{"formula": "Al₂CuRh", "sg": "No. 123", "xc": "DFT (PBEsol)", "conventional cell volume (Z = 1) [Å³]": 52.61, "volume per atom [Å³]": 13.15}
{"formula": "Nb₂Mg₃O₈", "sg": "No. 12", "xc": "MACE-MPA-0+D3(BJ) (machine-learned potential)", "conventional cell volume [Å³]": 313.1, "number of atoms in the cell": 26, "volume per atom [Å³]": 12.04}
{"formula": "In₂AgAuNi₂", "sg": "No. 38", "xc": "r2SCAN meta-GGA", "conventional cell volume [Å³]": 218.8, "number of formula units Z": 2}
{"formula": "CdCu₂Ce₂", "sg": "No. 71", "xc": "DFT (PBEsol)", "conventional cell volume (Z = 2) [Å³]": 206.5}
{"formula": "RaBa₂₃Bi₁₅O₆₄N", "sg": "No. 160", "xc": "r2SCAN meta-GGA", "conventional cell volume (hexagonal axes, 312 atoms) [Å³]": 5725}
{"formula": "Sn₄AgAuNi₂", "sg": "No. 10", "xc": "r²SCAN+rVV10", "conventional cell volume (8 atoms) [Å³]": 154.8, "volume per atom [Å³]": 19.35}
{"formula": "potassium monogermanide (KGe)", "sg": "No. 218", "xc": "r2SCAN meta-GGA", "conventional cell volume [Å³]": 2079, "number of formula units Z": 32, "volume per atom [Å³]": 32.49}
{"formula": "AlRhLi₂", "sg": "No. 216", "xc": "DFT-LDA", "conventional cell volume [Å³]": 204.1, "number of formula units Z": 4}
{"formula": "Rb2VMnF6", "sg": "Fm-3m", "xc": "SCAN", "conventional cell volume (Z = 4) [Å³]": 588.1}
{"formula": "TaTi₂Si₄Ge₂", "sg": "No. 5", "xc": "HSE03", "conventional cell volume [Å³]": 263.2, "number of atoms in the cell": 18}
{"formula": "ZnHgO₂", "sg": "No. 160", "xc": "HSE06 hybrid DFT", "conventional cell volume (hexagonal axes) [Å³]": 345.6, "number of formula units Z": 6}
{"formula": "Pb5S4Se", "sg": "I4/mmm", "xc": "r2SCAN meta-GGA", "conventional cell volume [Å³]": 540.2, "number of formula units Z": 2, "volume per atom [Å³]": 27.01}
{"formula": "Lu4Ir2AgAuC2", "sg": "I4/mmm", "xc": "PBEsol+SOC", "conventional cell volume [Å³]": 350.6, "number of atoms in the cell": 20}
{"formula": "PdTe2", "sg": "P-3m1", "xc": "MS2", "conventional cell volume (Z = 1) [Å³]": 71.31}
{"formula": "PaCd₂BiO₆", "sg": "No. 146", "xc": "r2SCAN meta-GGA", "conventional cell volume (hexagonal axes) [Å³]": 450.9, "number of atoms in the cell": 30, "volume per atom [Å³]": 15.03}
{"formula": "RhAlLi₂S₄", "sg": "No. 164", "xc": "r2SCAN meta-GGA", "conventional cell volume [Å³]": 127.0, "number of formula units Z": 1}
{"formula": "dipotassium monoxide (K₂O)", "sg": "No. 136", "xc": "DFT-LDA", "conventional cell volume (Z = 2) [Å³]": 141.5}
{"formula": "GeRuSiO₆", "sg": "No. 1", "xc": "r2SCAN meta-GGA", "conventional cell volume (Z = 8) [Å³]": 805.0}
{"formula": "PdMn₂O₆", "sg": "No. 162", "xc": "r²SCAN+U", "conventional cell volume (9 atoms) [Å³]": 85.86}
{"formula": "tetragonal lanthanum carbide", "xc": "PET-OMat-S (machine-learned potential)", "conventional cell volume (Z = 2) [Å³]": 102.6, "volume per atom [Å³]": 17.10}
{"formula": "CsCl-type AgY", "xc": "SCAN", "conventional cell volume [Å³]": 46.93, "number of atoms in the cell": 2, "volume per atom [Å³]": 23.46}
{"formula": "cubic double perovskite BiInCs₂Cl₆", "xc": "DFT (PBE)", "conventional cell volume (40 atoms) [Å³]": 1512, "volume per atom [Å³]": 37.81}
{"formula": "La3Cu4Ge4", "sg": "Immm", "xc": "r2SCAN meta-GGA", "conventional cell volume (Z = 2) [Å³]": 435.8, "volume per atom [Å³]": 19.81}
{"formula": "CaCd3ZnTe5", "sg": "R3m", "xc": "SOGGA", "conventional cell volume (hexagonal axes, 30 atoms) [Å³]": 1021, "volume per atom [Å³]": 34.04}
{"formula": "CsCl-type YMg", "xc": "DFT (PBEsol)", "conventional cell volume [Å³]": 53.08, "number of atoms in the cell": 2}
{"formula": "CdI2-type zirconium(IV) selenide", "xc": "revTPSS", "conventional cell volume [Å³]": 77.97, "number of atoms in the cell": 3}
{"formula": "RhRuZr₄", "sg": "No. 97", "xc": "r2SCAN meta-GGA", "conventional cell volume (12 atoms) [Å³]": 241.9}
{"formula": "Ga₃YN₄", "sg": "No. 7", "xc": "PET-OMat-S (machine-learned potential)", "conventional cell volume (16 atoms) [Å³]": 210.5}
{"formula": "GaMn₃Hf₂", "sg": "No. 166", "xc": "DFT (PBEsol)", "conventional cell volume (hexagonal axes, 18 atoms) [Å³]": 255.1}
{"formula": "MoMg₃As₄", "sg": "No. 31", "xc": "vdW-DF2", "conventional cell volume [Å³]": 453.5, "number of formula units Z": 2, "volume per atom [Å³]": 28.35}
{"formula": "Ir₇La₃Ge₂", "sg": "No. 166", "xc": "r2SCAN meta-GGA", "conventional cell volume (hexagonal axes, 36 atoms) [Å³]": 662.4, "volume per atom [Å³]": 18.40}
{"formula": "SrEuMg2Bi4", "sg": "Cmcm", "xc": "r2SCAN meta-GGA", "conventional cell volume [Å³]": 1009, "number of formula units Z": 4}